DFT results

Task: estimate the r2SCAN+rVV10 result for Zr3Al (Pm-3m) (partner: Zn(0001)).
Answer: DFT (r2SCAN+rVV10) work of adhesion to the zinc (0001) surface 2.85 J/m^2 and r2SCAN+rVV10 wetting ratio with Zn(0001) 2.40